First-principles data

TaRuRhZn intermetallic [F-43m, cubic]; r2SCAN meta-GGA; average Bader volume per Ta atom: 12.6 Å3; average Bader volume per Ru atom: 17.1 Å3; average Bader volume per Rh atom: 17.1 Å3; average Bader volume per Zn atom: 11.0 Å3
Ba2RhO3F [P4/nmm, tetragonal]; r2SCAN meta-GGA; average Bader volume per Ba atom: 23.3 Å3; average Bader volume per Rh atom: 12.2 Å3; average Bader volume per O atom: 12.6 Å3; average Bader volume per F atom: 15.8 Å3
ruthenium hafnium antimonide Ru2HfSb [P4/mmm, tetragonal]; r2SCAN meta-GGA; average Bader volume per Ru atom: 18.0 Å3; average Bader volume per Hf atom: 12.4 Å3; average Bader volume per Sb atom: 18.1 Å3
Li2MnFe(BO3)2 [Cc, monoclinic]; r²SCAN+U; average Bader volume per Li atom: 3.0 Å3; average Bader volume per Mn atom: 10.8 Å3; average Bader volume per Fe atom: 10.7 Å3; average Bader volume per B atom: 1.5 Å3; average Bader volume per O atom: 14.7 Å3